PET-OMat-S (machine-learned potential) gives K2TaAlO6 in No. 225 ([001] axis strained by -4.5%, remaining dimensions unchanged) a ΔE vs. the undeformed cell of 23.47 meV/atom and an applied uniaxial stress (σ > 0 for tension) of -14.83 GPa.
r²SCAN+rVV10 predicts that amorphous Hf83Ta17 oxide (remark: a learned potential made the glass) has a harmonic specific heat at 500 K of 0.323 kJ/(kg K) and a harmonic specific heat at 600 K of 0.334 kJ/(kg K).
r²SCAN+rVV10 shifted to the HSE06 gap gives NbI5 in No. 2 a calculated onset energy in excess of the band gap E_g of 0.12 eV, an absorption threshold for vertical transitions at α = 10 μm⁻¹ of 1.56 eV, an absorption coefficient at 589 nm from direct transitions of 47 per μm and an ideal PCE at 0.5 μm absorber thickness (direct transitions only) of 29.4 %.
r²SCAN predicts that Zr3Pd3Sb4 in No. 220 has a vib. free energy (50 K) of 24 meV/atom, a vib. free energy (100 K) of 19 meV/atom, a vib. free energy (200 K) of -3 meV/atom, a vib. free energy (298 K) of -38 meV/atom, a vib. free energy (600 K) of -187 meV/atom and a vib. free energy (1000 K) of -444 meV/atom.
PBEsol+U gives AuCoS2 in R-3m a bulk modulus of 118 GPa.
r²SCAN gives a vacancy–Si defect pair (V_In–Si_Ga) in InGaZnO4 in No. 10 (alloy with ordered site occupancy) (remark: Si_Ga–v_In can rearrange into a lower defect) a binding energy ((Si_Ga–V_In) (q = -1) from Si_Ga (q = +1) + V_In (q = -2), positive means attraction) of 0.81 eV and a binding energy ((Si_Ga–V_In) (q = -2) from Si_Ga (q = +1) + V_In (q = -3), positive means attraction) of 1.06 eV.
LDA predicts that La5SnTe4(110) in No. 87 (14.4-Å-thick slab) has a DOS within ~0.2 eV of E_F of 0.531 states/eV per atom.
r²SCAN+U gives SrNiOsO6 in No. 149 an E above hull of 29 meV/atom, a ρ of 5.87 g cm⁻³ and a formation enthalpy with spin-orbit coupling of -1.658 eV per atom.
PET-OMat-S (machine-learned potential) predicts that Fe3Pt3Sb2As in No. 174 has a lowest zone-center optical phonon frequency (negative if imaginary) of -45.42 1/cm.
r²SCAN+rVV10 predicts that C12H11ClN4O2 in No. 2 has an E above hull of 301 meV/atom, a cohesive energy of the solid of 4.94 eV per atom and a ρ of 1.55 g cm⁻³.
r²SCAN predicts that CoAl2(331) in No. 227 (spin-restricted) has a surface energy of 2.0 J m-2.
MGGAC gives IrCu5 in No. 155 ((10-10)-plane biaxial strain: -2.25%) a DOS within ~0.2 eV of E_F of 0.406 states/eV per atom.